PBEsol+U predicts that DyPd2Pb [Fm-3m] has a unit cell volume (16 atoms) of 316.8 Å³.
BEEF-vdW predicts that TiOsAl2 [F-43m, No. 216] has a unit cell volume (Z = 4) of 233.3 Å³.
N12 gives NbZr3Ti2N6 [P-3m1] a unit cell volume of 127.7 Å³, a number of formula units Z of 1 and a volume per atom of 10.64 Å³.
MACE-MPA-0 (machine-learned potential) predicts that Zn2Hg2S2TeSe [Pm, No. 6] has a unit cell volume of 214.6 Å³ and a number of formula units Z of 1.